DFT results

At the r2SCAN with HSE06 band edges level, O_As in orthorhombic MgSiAsP (space group I2_12_12_1) shows a no-phonon line energy for hole trapping by the defect in charge state 0 of 0.99 eV, a reorganization energy for hole capture by the q = 0 defect of 0.47 eV, a mean phonon energy E_ph for capture of a hole by the 0 charge state of 29 meV, a Huang–Rhys factor (lower bound) for hole capture in the 0 charge state of 16.0, a classical activation energy for non-radiative capture of a hole by the defect with charge 0 of 0.14 eV and an emission maximum assuming radiative hole capture by a center of charge 0 of 0.52 eV. At the r2SCAN with HSE06 band edges level, F_O in rhombohedral ScLu3O6 (space group R-3) (crystallographic site 18f, atomic coordinates (0.03, 0.21, 0.4)) shows a no-phonon line energy for hole trapping by the defect in charge state 0 of 5.11 eV, a reorganization energy for hole capture by the q = 0 defect of 1.15 eV, a mean phonon energy E_ph for capture of a hole by the 0 charge state of 54 meV, a Huang–Rhys factor (lower bound) for hole capture in the 0 charge state of 21.2, a classical activation energy for non-radiative capture of a hole by the defect with charge 0 of 3.40 eV and an emission maximum assuming radiative hole capture by a center of charge 0 of 3.96 eV.